DFT results

tetragonal Ba1 O6 Sn1 V2 [P4/mmm] by DFT (PBEsol) (remark: another spin order may be lower) -> net moment per formula unit 0.51 μB
cubic Er3 In1 N1 [Pm-3m] by DFT (r2SCAN) (remark: other calculations of this phase find no net moment) -> net magnetic moment 8.34 μB per formula unit
FeCoNi6 [R-3m] by DFT (PBEsol) (remark: another spin order may be lower) -> magnetic moment 7.98 μB per formula unit
ScMnCu2 [P4/mmm] by DFT-LDA (remark: another spin order may be lower) -> total spin moment 1.89 μB per formula unit